When La3PtGa5 in P-62m is calculated with r2SCAN meta-GGA, the theoretical band gap Eg is 0.00 eV.
As measured, unstrained ZnO (P63mc) has a band gap of 3.2 eV (300 K). We ran DFT (PBEsol) on wurtzite zinc oxide (shear strain of +4.5% between the [1-100] and [11-20] directions) and found that its theoretical band gap Eg is 0.65 eV.
We ran HSE06 hybrid DFT on RuSeS in Pmn21 and found that its theoretical band gap Eg is 1.53 eV.
When KCaSiH3Br2 in Pna2_1 is calculated with HSE06 hybrid DFT, the theoretical band gap Eg is 4.23 eV.
We ran HISS on C30H10F6N2O4S2 in P2_1/c and found that its theoretical band gap Eg is 1.66 eV.
We ran HSE06+D3(BJ) on bromine pentafluoride in Cmc2_1 (at a pressure of 4.5 GPa) and found that its theoretical band gap Eg is 5.36 eV.
We ran HSE06 hybrid DFT on LaY2N3 in C2/m and found that its theoretical band gap Eg is 1.07 eV.
When ordered V3Sn0.5Si0.5 in Pm-3 is calculated with r2SCAN meta-GGA, the theoretical band gap Eg is 0.00 eV.